Rb2CaThTe4 (P2/m) was studied in PBEsol, where its lowest optical phonon at the zone centre (negative if imaginary) equals 42.26 cm⁻¹, its mean electronic relative permittivity equals 6.053 and its long-wavelength refractive index (mean over directions) equals 2.460. Within r²SCAN with HSE06 band edges, a H interstitial (H_i) in MgNb2O6 (Pbcn) is found to have an emission width at 300 K (hole capture at charge 0) of 0.58 eV.